Computed values

1T-platinum disulphide (P3̄m1), -1.5% (101̄0) biaxial strain by SevenNet-l3i5+D3(BJ) (machine-learned potential) → lowest zone-centre optic mode frequency (negative when imaginary) 236.8 cm^-1
F4̄3m zinc telluride (110) on a P3₂21 silica(101̄0) substrate, lattice match 3 by r2SCAN+rVV10 → shortest film–substrate distance 1.87 angstrom
As₁₆Be₈Ge₇W (I4̄) by r²SCAN → heat of formation -0.16 eV per atom
scheelite SrWO4 (I41/a) by GGA-PBEsol → calculated E_g 4.34 eV
dhcp aluminium (P6₃/mmc) by r²SCAN → ε′(633 nm) -62, Im(ε) at 633 nm 22
Cs5AsS4Br2 (Amm2) by r2SCAN+rVV10 → hole eff. mass (a direction) 1.3 m0
ZnMnAs2O7 (P21/c) by r2SCAN+U → max. atomic-sphere spin moment m_s 4.21 μ_B, mean spin splitting ⟨ΔE_s⟩ of the filled bands (topmost 1 eV) 0.005 eV, splitting between spin-up and spin-down bands averaged over the bottom 1 eV of empty states 0.004 eV
hexagonal gallium monosulfide, S 2p3/2 core level by HSE → binding energy relative to the valence band maximum 161.29 eV
Sr2PtInO6 (P21/c) by r²SCAN → absolute value of the spin moment μ_S at the Pt site (SOC included) 0.13 μ_B, total m_s (with SOC) 0.38 μB per formula unit
film of Pm3̄m FeCo(110) on P6₃/mmc yttrium fluorosulfide (0001) by r2SCAN+rVV10 with HSE06 band edges (remark: this method failed a lab check: a barrier's change between two metals on one substrate) → Schottky barrier height for electrons 1.31 eV, Schottky barrier height for holes 2.22 eV
2H-WTe2 (P63/mmc) by r2SCAN+D4 → volume 25.9 A^3/atom
C6H6ClO2PSn (P-1) by r2SCAN+rVV10 → stiffness matrix element C24 2.1 GPa, stiffness matrix element C25 0.5 GPa, stiffness matrix element C26 -2.1 GPa, stiffness matrix element C34 5.6 GPa, stiffness matrix element C35 -1.8 GPa, stiffness matrix element C36 0.1 GPa